PtRb2Te2 [Immm] was studied in HSE06 hybrid DFT, where its calculated min. direct gap equals 2.26 eV.
rock salt hafnium carbide (at 12 GPa) was studied in PET-OMAD-S (machine-learned potential), where its longitudinal sound velocity v_l (polycrystalline) equals 6.140 km/s, its polycrystalline transverse sound velocity equals 3.601 km/s and its Debye temperature derived from elastic moduli equals 523.8 K. As measured, HfC (Fm-3m) at ambient pressure has a Debye temperature of 553 K (from elastic constants, per gram-atom basis, average or preferred value).